Simulation summary

When Ni<sub>3</sub>MnTe<sub>8</sub> in C2/m is calculated with r²SCAN+rVV10, the 5p orbital population per Te atom (occupied states) is 4.2 and the centre of gravity of the occupied Te 5p states with respect to the Fermi energy is -3.48 eV.